DFT results

We ran DFT-r2SCAN on SrPtP2O8 in C2/m, No. 12 and found that its ε(0) is 12.
We ran DFT-PBEsol on LaKSe2 in P-3m1, No. 164 and found that its bulk modulus B0 is 33 GPa.
We ran HSE06 with spin–orbit coupling on p-type conduction in chalcopyrite copper gallium diselenide and found that its thermoelectric power at 600 K and a carrier density of 1e+18 cm⁻³ is 601 uV/K, its thermoelectric power at 600 K and a carrier density of 1e+19 cm⁻³ is 406 uV/K, its thermoelectric power at 600 K and a carrier density of 1e+20 cm⁻³ is 228 uV/K and its thermoelectric power at 600 K and a carrier density of 1e+21 cm⁻³ is 102 uV/K.
We ran r2SCAN+U shifted to the HSE06 gap on Co2ZnCdF8 in Cmmm, No. 65 and found that its refractive index na at 589 nm is 1.55, its index of refraction for b-polarized light (589 nm) is 1.54 and its refractive index for 589 nm light polarised parallel to the c-axis is 1.57.
When silver thiophosphate in P-43m, No. 215 is calculated with BLYP, the bulk modulus B0 is 40 GPa.
We ran r2SCAN+U on Ni2CoMn3P6O24 in P1, No. 1 and found that its first-neighbor distance r(P–O) is 1.49 Å, its first-neighbor distance r(Mn–O) is 1.83 Å, its first-neighbor distance r(Co–O) is 1.88 Å and its first-neighbor distance r(Ni–O) is 2.04 Å.
We ran r2SCAN with HSE06 band edges on V_{B} in alpha-boron in R-3m, No. 166 (Wyckoff site 18h, x = 0.14, y = 0.86, z = 0.14) and found that its emission linewidth at room temperature for electron capture by the 0 charge state is 0.32 eV.
When SnAg3Ca2 in R-3m, No. 166 is calculated with DFT-r2SCAN, the mass per unit volume is 6.321 g/cm^3, the average nearest-neighbor distance is 3.060 Å, the lattice parameter a is 5.784 Å, the length of lattice vector c is 14.21 Å and the mean Ag-site bond distance (CN = 12) is 3.145 Å.
When Zr3Hf2P2Te4(0001) surface in R-3m, No. 166 (terminated by Te over Hf) is calculated with r2SCAN+rVV10, the work function Φ is 5.2 eV.
When CsLiI2 in P4/nmm (+3% uniaxial strain along [001], other dimensions held) is calculated with evGW0@r2SCAN, the calculated smallest valence-to-conduction band gap at the same k-point is 6.249 eV.
We ran DFT-r2SCAN on CaGe8 in P6_3mc, No. 186 and found that its formation energy is -0.2 eV/atom.
We ran DFT-r2SCAN on Cr6Fe7 in R-3m, No. 166 (keeping the Fe7Mo6 lattice) (remark: doubtful) and found that its calculated Eg is 0.0 eV.
We ran DFT-r2SCAN on Ni3Fe2 in P4/mmm, No. 123 and found that its modulus of rigidity is 95 GPa and its Young modulus is 246 GPa.
When non-crystalline As39Ge13S48 is calculated with r2SCAN+D3 (remark: a learned potential made the glass), the formation energy is -0.104 eV/atom.
We ran r2SCAN+U+rVV10 on CoTlRbBr4 in P2_1/m, No. 11 and found that its electron m* at 5° relative to [10−1] is 6.2 m₀, its b-axis electron effective mass is 14 m₀ and its electron m* at 13° relative to [101] is 14 m₀.
We ran DFT-r2SCAN on ZnNi3Y3 in Cmcm, No. 63 and found that its bandwidth of hyperbolic dispersion is 0.00 eV and its average interband contribution to Im(ε) in the 800–2500 nm range is 41.